DFT results

We ran r2SCAN on RbMnVF6 (P312) (keeping the KMnVF6 lattice) and found that its max. atomic spin moment ms is 4.571 μ_B.
We ran r2SCAN on Ru2AlSi (Fm-3m) and found that its per-atom electron population of the occupied Ru(4d) states is 7.6, its occupied Ru 4d band center relative to the Fermi level is -2.58 eV, its per-atom electron population of the occupied Al(3p) states is 2.0, its occupied Al 3p band center relative to the Fermi level is -4.42 eV, its per-atom electron population of the occupied Si(3p) states is 2.5 and its occupied Si 3p band center relative to the Fermi level is -4.76 eV.
We ran r2SCAN on Ba4Th3PuN8 (R-3m) and found that its net spin moment is 0.25 μB per atom.
We ran HSE06 on Ag2CuO4 (P2_1/c) and found that its E_form is -0.01 eV atom⁻¹.